DFT results

Compound & Symmetry & Functional & Result \\
\hline
Sc$_{3}$PbC & Pm-3m, cubic & r2SCAN meta-GGA & volume of the unit cell 93.95 Å³; number of formula units Z 1 \\
GeSi$_{3}$O$_{8}$ & P3, trigonal & GGA-PBE & volume of the conventional unit cell 199.9 Å³; number of formula units Z 1 \\
NbTi$_{3}$Sb$_{2}$P$_{2}$ & P3m1, trigonal & GGA-PBEsol & unit cell volume 141.3 Å³; number of formula units Z 1; volume per atom 17.66 Å³ \\
EuPrCoGa$_{7}$ & P4mm, tetragonal & PBE+U & volume of the conventional unit cell 198.9 Å³; number of formula units Z 1 \\